{"formula": "cubic O8 Sr6 Ti1", "sg": "#225", "xc": "r2SCAN", "Sr-site V_zz [×10²¹ V/m²]": 10.0, "EFG asymmetry parameter η at the Sr site": 0.56, "modulus of the strontium nuclear quadrupole coupling e²Qq/h [MHz]": 74.0, "max. NQR freq. (Sr) [MHz]": 12.0, "Ti-site V_zz [×10²¹ V/m²]": 0.00}